cubic Tl2Cd2S3O12
functional: GGA-PBEsol
unit cell volume: 1123 Å³
number of atoms in the cell: 76